Within DFT-r2SCAN, Mo1 Ti1 [Fd-3m] is found to have a conventional cell volume (Z = 8) of 256.5 Å³.
Within DFT-r2SCAN, Ir2 Rh3 V4 [C2/m] is found to have a unit cell volume (Z = 2) of 245.3 Å³.
Within PET-OMat-S (machine-learned potential), Ge3 Ta5 [I4/mcm] is found to have a cell volume of 537.8 Å³ and a number of formula units Z of 4.
Br1 Cl1 Cs2 [P4/mmm] was studied in PET-MAD-S 1.6 (machine-learned potential), where its cell volume equals 151.2 Å³ and its number of formula units Z equals 1.
beta-Fe2O(PO4) [I4_1/amd] was studied in DFT-r2SCAN, where its unit cell volume (Z = 4) equals 357.4 Å³.
Within DFT-r2SCAN, Ge2 K3 Na1 Si2 [Pnma] is found to have a volume of the unit cell (32 atoms) of 1008 Å³.
Within DFT-PBEsol, Mg1 Nb2 Si2 [P4/mbm] is found to have a volume of the conventional unit cell of 157.9 Å³ and a number of atoms in the cell of 10.
Within DFT-PBE, ordered AlP0.75As0.25 [Cm] is found to have a volume of the conventional unit cell (16 atoms) of 343.8 Å³ and a volume per atom of 21.49 Å³.